Calculated properties

Crystal & Symmetry & System & Functional & Remark & Result \\
\hline
CsRb$_2$K$_2$ReO$_6$ & C2/m & - & r2SCAN & - & electric field gradient V$_{zz}$ at Cs -29.5 ×10²¹ V/m²; (V$_{xx}$ − V$_{yy}$)/V$_{zz}$ at the Cs site 0.04; size of the Cs NMR quadrupolar coupling C$_Q$ 2.45 MHz; Cs NQR frequency ν$_{NQR}$ (highest line) 0.525 MHz; electric field gradient V$_{zz}$ at Rb -11.4 ×10²¹ V/m²; (V$_{xx}$ − V$_{yy}$)/V$_{zz}$ at the Rb site 0.17 \\
MgCd$_3$TeSe$_3$ & Cm & - & r2SCAN & doubtful: it includes the strain energy of another functional's geometry & E$_{form}$ -0.9 eV atom⁻¹ \\
C$_9$H$_6$CrO$_3$ & P2$_1$/m & F on the O site, 4f position, fractional coordinates 0.43, 0.06, 0.28 & r2SCAN+rVV10 with HSE06 band edges & - & zero-phonon line energy E$_{ZPL}$ for capture of an electron by the defect with charge +1 2.63 eV; relaxation energy for electron capture in charge state +1 1.02 eV; average phonon energy for electron capture in charge state +1 85 meV; luminescence band maximum for radiative capture of an electron by the defect with charge +1 1.61 eV; emission linewidth at 300 K for electron capture by the +1 charge state 0.72 eV \\
ordered Cd$_{0.25}$Zn$_{0.75}$Te & P1 & Al on the Cd site, 1 out of 4 & HSE06 & doubtful: it includes the strain energy of another functional's geometry & ΔE$_{sub}$ 1.5 eV \\
SrIr$_2$B$_2$ (strontium iridium boride) & Fddd & - & r2SCAN & - & free-carrier plasma frequency 2.34 eV; Fermi velocity v$_F$ (rms) 4.42 ×10⁵ m/s; bulk resistivity × electron mean free path 41.8 ×10⁻¹⁶ Ω m²; smallest principal plasma frequency 1.85 eV; largest principal plasma frequency 2.77 eV; ρ × λ (best axis) 28.6 ×10⁻¹⁶ Ω m² \\
Hf$_3$Ge$_2$(110) (P4/mbm) on top of CaF$_2$(111) (Fm-3m) & - & - & r2SCAN+rVV10 & this method failed a lab check: work of separation & work of separation per unit area 1.01 J/m² \\
Rb$_2$(OH)Br & P2$_1$/m & - & r2SCAN+rVV10 & - & mean Bader charge on rubidium atoms 0.84 e; mean Bader charge on oxygen atoms -1.34 e; mean Bader charge on hydrogen atoms 0.49 e; mean Bader charge on bromine atoms -0.83 e \\
BaGdZn3GaO7 & P63mc & - & r2SCAN & - & magnetic moment 0.5 Bohr magnetons per atom \\
NdCu3Ru4O12 & Im-3 & - & HSE06 & 4f levels left out & theoretical single-spin-channel band gap 2.70 eV \\
K$_4$LaNp$_3$O$_{12}$ (potassium lanthanum neptunium oxide) & Im-3m & - & r2SCAN shifted to the HSE06 gap & - & refractive index n (λ → ∞) 2.00; electronic dielectric constant 4.00; real refractive index (589 nm) 2.08; Abbe number 13; direct-transition absorption onset at α = 1 × 10⁴ cm⁻¹ 2.84 eV; theoretical blueshift of the absorption onset from the bandgap 0.12 eV \\
SrLa$_2$O$_4$ (strontium lanthanum oxide) & Cmcm & hole carriers & r2SCAN + spin-orbit coupling & - & Seebeck coefficient at 900 K and a carrier concentration of 1e+18 cm⁻³ 822 μV/K; Seebeck coefficient at 900 K and a carrier concentration of 1e+19 cm⁻³ 624 μV/K; Seebeck coefficient at 900 K and a carrier concentration of 1e+20 cm⁻³ 425 μV/K; Seebeck coefficient at 900 K and a carrier concentration of 1e+21 cm⁻³ 225 μV/K \\
Zn$_2$GaSiAs$_4$ & I-42m & - & r2SCAN & - & electric field gradient V$_{zz}$ at Zn -2.70 ×10²¹ V/m²; (V$_{xx}$ − V$_{yy}$)/V$_{zz}$ at the Zn site 0.00; size of the Zn NMR quadrupolar coupling C$_Q$ 7.97 MHz; Zn NQR frequency ν$_{NQR}$ (highest line) 2.39 MHz; electric field gradient V$_{zz}$ at Ga 0.40 ×10²¹ V/m²; (V$_{xx}$ − V$_{yy}$)/V$_{zz}$ at the Ga site 0.00 \\
Zr$_4$Ru$_7$Ge$_6$ (zirconium ruthenium germanide) & Im-3m & - & r2SCAN & - & average Bader volume per Zr atom 13.0 Å³; average Bader volume per Ru atom 17.2 Å³; average Bader volume per Ge atom 16.1 Å³ \\
WMoAl$_2$N$_4$ (tungsten molybdenum aluminum nitride) & P3m1 & P on the N site (next to 4 Al), 1 out of 16 & r2SCAN & - & ΔE$_{sub}$ 5.2 eV \\
Ba$_2$ZnBi$_2$ intermetallic & Ibam & Zn vacancy defect & r2SCAN+rVV10 with HSE06 band edges & - & acceptor level (-/0) above E$_v$ 0.01 eV; acceptor level (-/0) below E$_c$ 0.54 eV; double acceptor level (2-/-) above E$_v$ 0.04 eV; double acceptor level (2-/-) below E$_c$ 0.51 eV \\
Mg$_2$(SO$_3$)(SO$_4$) & P-1 & - & r2SCAN & - & volume 13 Å3/atom \\